formula  space group  theory  result
monoclinic Si₃GeO₈  No. 5  rigid-ion Morse (force field)  conventional cell volume (24 atoms) 347.7 Å³
monoclinic Ge₂SSe  No. 6  r2SCAN+rVV10  volume of the conventional unit cell 359.9 Å³; number of formula units Z 4; volume per atom 22.49 Å³